Calculated properties

| crystal | symmetry | theory | mean distance from Al to its 6 nearest neighbours [Å] |
|---|---|---|---|
| Al2TaNbO8 | Cm | r²SCAN | 1.911 |